Computed values

With DFT (PBEsol), we obtain for Ga₄Au₄Sc₂YLa (space group C2/m) a cell volume V of 475.0 Å³ and a number of formula units Z of 2. With rev-vdW-DF2, we obtain for GaPdZr₂ (space group P4/mmm) a cell volume V (4 atoms) of 73.32 Å³ and a volume per atom of 18.33 Å³. With DFT (PBEsol), we obtain for Fe₄BaB₄ (space group P4₂/n) a cell volume V (Z = 2) of 195.3 Å³. Calculations on CdAu₂ (space group Immm) with BEEF-vdW yield a cell volume V (Z = 2) of 117.4 Å³ and a volume per atom of 19.57 Å³. With r2SCAN+D3(BJ), we obtain for CdLiNaSiS₂Se₂ (space group P1) a cell volume V of 187.0 Å³, a number of formula units Z of 1 and a volume per atom of 23.37 Å³. With EAM (force field), we obtain for Cu₂AgAu₃ (space group P4/mmm) a cell volume V of 91.32 Å³ and a number of formula units Z of 1. With r2SCAN meta-GGA, we obtain for SnZnCu₂S₄ (space group I4̄) a cell volume V (Z = 2) of 317.0 Å³ and a volume per atom of 19.81 Å³. Calculations on CsCl-type PbLi with DFT-LDA yield a cell volume V of 41.21 Å³ and a number of atoms in the cell of 2. Calculations on L12 MnPd3 (space group Pm-3m) with SevenNet-0 (machine-learned potential) yield a cell volume V of 60.88 Å³ and a number of atoms in the cell of 4. With DFT (PBE), we obtain for Ir₁₁Sc₄B₅ (space group P4/m) a cell volume V (Z = 1) of 272.2 Å³. Calculations on YVO4 (space group P4/nbm) with r2SCAN meta-GGA yield a cell volume V of 140.2 Å³, a number of atoms in the cell of 12 and a volume per atom of 11.68 Å³. Calculations on CuNaO₂ (space group C2/m) with r2SCAN meta-GGA yield a cell volume V (Z = 2) of 91.04 Å³ and a volume per atom of 11.38 Å³. Calculations on CeAgI6 (space group P-1) with r2SCAN+rVV10 yield a cell volume V (Z = 1) of 323.7 Å³ and a volume per atom of 40.46 Å³. With SevenNet-0 (machine-learned potential), we obtain for As₃PNb₄O₁₆ (space group P1) a cell volume V of 338.4 Å³ and a number of formula units Z of 1. With DFT (PBEsol), we obtain for SnSi₃O₈ (space group C2) a cell volume V of 375.3 Å³, a number of formula units Z of 2 and a volume per atom of 15.64 Å³. With BEEF-vdW, we obtain for Au2AgCu2Sn (space group P-4m2) a cell volume V of 123.4 Å³ and a number of atoms in the cell of 6. Calculations on Nb₂TaHf₉O₃ (space group P3̄m1) with r2SCAN meta-GGA yield a cell volume V (Z = 1) of 260.7 Å³ and a volume per atom of 17.38 Å³. Calculations on K2OsO2Cl4 (space group I4/mmm) with r2SCAN meta-GGA yield a cell volume V of 426.2 Å³, a number of atoms in the cell of 18 and a volume per atom of 23.68 Å³. With r2SCAN meta-GGA, we obtain for Mo₂ZrSiC₄ (space group P3m1) a cell volume V (8 atoms) of 103.2 Å³. With r2SCAN meta-GGA, we obtain for MgBe3Ge4P8 (space group C2) a cell volume V (32 atoms) of 595.1 Å³. Calculations on In5Bi3 (space group I4/mcm) with DFT (PBE) yield a cell volume V (Z = 4) of 958.1 Å³. With PET-MAD-S 1.6 (machine-learned potential), we obtain for ZrMo₂CN₂ (space group P3m1) a cell volume V of 65.73 Å³ and a number of formula units Z of 1. With HSE06 hybrid DFT, we obtain for PtGeS (space group P213) a cell volume V of 202.6 Å³, a number of atoms in the cell of 12 and a volume per atom of 16.88 Å³. Calculations on Cu3Au-type SnPt₃ with DFT-LDA yield a cell volume V (Z = 1) of 62.82 Å³.